Compound	Space group	Method	Result
MnAl₃N	P4/mmm	GGA-PBEsol	conventional cell volume (Z = 1) 63.36 Å³; volume per atom 12.67 Å³
rock-salt tin antimonide	Fm3̄m	PET-OMAD-S (machine-learned potential)	unit cell volume 225.0 Å³; number of formula units Z 4
Au	Fm-3m	RPBE	unit cell volume (4 atoms) 73.84 Å³
NaAlSiO4	P63	r²SCAN	unit-cell volume 193.7 Å³; number of atoms in the cell 14; volume per atom 13.84 Å³
gallium monotelluride (GaTe)	R3̄m	HSE06+D3(BJ)	cell volume (hexagonal axes) 346.2 Å³; number of atoms in the cell 12; volume per atom 28.85 Å³
Nb₂Rh	Fmmm	HISS	volume of the conventional unit cell (12 atoms) 195.4 Å³
W₂Al	I4/mcm	DFT-LDA	unit cell volume (Z = 4) 177.6 Å³; volume per atom 14.80 Å³
Ca₃MoO₆	R3̄	HSE	volume of the conventional unit cell (hexagonal axes, 60 atoms) 826.3 Å³
Ca₂Tl₃Al	Cm	r2SCAN+SOC	cell volume V 320.5 Å³; number of formula units Z 2; volume per atom 26.71 Å³
magnesium cobalt sulfide (MgCo₂S₄)	Fd3̄m	r²SCAN	cell volume (56 atoms) 929.0 Å³; volume per atom 16.59 Å³
Hf3Ni4Si4	Immm	r²SCAN	volume of the conventional unit cell (Z = 2) 304.5 Å³
Pu₂TcH₆	Fm3̄m	r²SCAN	conventional cell volume 390.6 Å³; number of formula units Z 4
YPd5In	Cmmm	r²SCAN	conventional cell volume (28 atoms) 473.8 Å³
NaBeP	P6₃/mmc	r2SCAN+rVV10	unit cell volume 101.3 Å³; number of atoms in the cell 6; volume per atom 16.89 Å³
Y₂Co₂Se₅	Imm2	r2SCAN+rVV10	unit cell volume 2609 Å³; number of formula units Z 12
ZnCdP₄	Pc	GGA-PBEsol	unit cell volume 251.8 Å³; number of formula units Z 2
Zr2WAu	Fm-3m	MS-B86bl	conventional cell volume (16 atoms) 303.0 Å³; volume per atom 18.94 Å³
Al₄BNAs₄	R3m	DFT-LDA	conventional cell volume (hexagonal axes) 533.9 Å³; number of atoms in the cell 30; volume per atom 17.80 Å³
tetragonal KO2	I4/mmm	MS2	volume of the conventional unit cell 105.9 Å³; number of formula units Z 2; volume per atom 17.65 Å³
Co₂NiSi₆	P3̄m1	GGA-PBE	unit cell volume 116.4 Å³; number of formula units Z 1
Nb3CrP3	Cmcm	GGA-PBE	volume of the unit cell 872.5 Å³; number of atoms in the cell 56
ordered Ta₀.₅Nb₁.₅C	Pmn2₁	PET-OMat-S (machine-learned potential)	unit cell volume (12 atoms) 170.3 Å³
Rb₉In₄As₇	P1̄	r2SCAN+rVV10	conventional cell volume 2764 Å³; number of atoms in the cell 80
In2GaVO6	R3	r2SCAN+U	cell volume (hexagonal axes, Z = 3) 334.8 Å³; volume per atom 11.16 Å³
TlInZr2O6	Amm2	GGA-PBE	unit cell volume (Z = 2) 299.7 Å³
YIn2N3	C2/c	PET-OMat-S (machine-learned potential)	unit cell volume 327.1 Å³; number of atoms in the cell 24
Re3B	Cmcm	GGA-PBE	unit-cell volume (16 atoms) 200.3 Å³
BeCdO₂	I4̄2d	MACE-MPA-0 (machine-learned potential)	cell volume 172.4 Å³; number of atoms in the cell 16; volume per atom 10.77 Å³
Ca₂FeNbO₆	Pmm2	PET-OMat-S (machine-learned potential)	volume of the unit cell 129.6 Å³; number of formula units Z 1; volume per atom 12.96 Å³
TaRuCN	P3m1	WC	unit-cell volume (4 atoms) 50.28 Å³
ZrTi₂O	Cmmm	HSE	cell volume 117.1 Å³; number of atoms in the cell 8; volume per atom 14.64 Å³
CoGaF₆	R3̄	CHGNet 0.3.0 (machine-learned potential)	conventional cell volume (hexagonal axes) 298.6 Å³; number of formula units Z 3